DFT results

Q: What does r²SCAN give for Zr3RhO in Cmcm?
A: The elastic constant (C11) is 267 GPa, the elastic constant (C12) is 127 GPa, the elastic constant (C13) is 117 GPa, the elastic constant (C22) is 245 GPa, the elastic constant (C23) is 113 GPa and the elastic constant (C33) is 274 GPa.

Task: estimate the r²SCAN result for HfCo3B2 in P6/mmm.
Answer: plasma frequency 4.54 eV, rms Fermi velocity 4.73 ×10⁵ m/s, resistivity times mean free path 12.1 ×10⁻¹⁶ Ω m², lowest plasma frequency 2.91 eV, highest plasma frequency 6.71 eV and resistivity times mean free path along best axis 6.07 ×10⁻¹⁶ Ω m²

Task: estimate the r²SCAN result for Mn2Co5Sn in Amm2.
Answer: shear modulus 97 GPa and Young's modulus 247 GPa

Q: What does r²SCAN give for MgAuO2 in Cmmm?
A: The mean phonon frequency is 325 cm-1, the Debye temperature of the mean phonon frequency is 623 K, the widest phonon gap is 0 cm-1, the zero point energy is 60.4 meV/atom and the isochoric specific heat at 298 K is 0.313 J/(g K).